DFT results

crystal & space group & measured & functional & bulk modulus B [GPa] \\
\hline
Ca$_{6}$AlSb$_{2}$ & P-62m & - & r²SCAN+rVV10 & 37 \\
BaSr$_{2}$(AsO$_{4}$)$_{2}$ & R-3m & - & r2SCAN & 87 \\
Ag$_{2}$HgZn$_{2}$ & I4/mmm & - & r²SCAN+rVV10 & 100 \\
InN & Pa-3 & InN (wurtzite, P63mc): bulk modulus = 125 GPa (X-ray diffraction) & r2SCAN & 131 \\
MgCo$_{8}$Ru$_{3}$ & P-3m1 & - & PBEsol & 214 \\
La$_{4}$As$_{3}$ & I-43d & - & r²SCAN+rVV10 & 68 \\
TaNbCTe2 & P3m1 & - & r²SCAN+rVV10 & 63 \\
Mg$_{2}$HgS$_{3}$ & Fdd2 & - & LDA & 63 \\
MoMn$_{3}$B$_{4}$ & Pm & - & r2SCAN & 224 \\
ordered Cs$_{0.75}$Rb$_{0.25}$I & Im-3m & - & PET-MAD-S 1.6 (machine-learned potential) & 12 \\
La$_{3}$Ga$_{3}$Al$_{2}$SnO$_{14}$ & P321 & - & r2SCAN & 139 \\
TiAgZn$_{2}$ & P4/mmm & - & r2SCAN & 112 \\
Ba$_{2}$SmNbO$_{6}$ & Fm-3m & - & r2SCAN & 145 \\
Y$_{2}$Pd$_{4}$CuGa$_{3}$ & P-4m2 & - & r2SCAN & 120 \\
ordered PbSe$_{0.25}$Te$_{0.5}$S$_{0.25}$ & Cmmm & - & r2SCAN & 47 \\
CaMg(TeO3)2 & C2/c & - & r2SCAN & 39 \\
CuHg2GaTe4 & I-4 & - & r²SCAN+rVV10 & 50 \\
Y$_{3}$Ir$_{2}$AgIn$_{3}$ & P-62m & - & PBEsol & 108 \\
TaSb$_{2}$N$_{3}$ & P4/mmm & - & r2SCAN & 148 \\
BaCo$_{2}$P$_{4}$ & I4/mmm & - & r2SCAN & 110 \\
MgAgAl & Cmcm & - & PET-OMAD-S (machine-learned potential) & 70 \\
Sr$_{2}$Ru$_{3}$O$_{8}$ & C2/m & - & r2SCAN & 127 \\
ScPSe$_{2}$S$_{2}$ & P-1 & - & r²SCAN+rVV10 & 26 \\
Pb2V2O7 & P21/c & - & r2SCAN & 48 \\
V$_{2}$CoIr & P4/mmm & - & r2SCAN & 243 \\
PCl$_{5}$ & C2/m & - & r²SCAN+rVV10 & 15 \\
Ti$_{3}$Co$_{2}$Ga$_{3}$ & P4/mmm & - & r2SCAN & 136 \\
Mg4AgAu5 & P4/mmm & - & r2SCAN & 97 \\
FeIr5 & Cmmm & - & r2SCAN & 327 \\
Hf$_{2}$TiAuC & P4/mmm & - & r2SCAN & 177 \\
HfZr$_{2}$Ge$_{2}$ & P4/mbm & - & r2SCAN & 134 \\
ordered Hf$_{0.5}$Ti$_{0.5}$MoN & Pm & - & MACE-MPA-0 (machine-learned potential) & 230 \\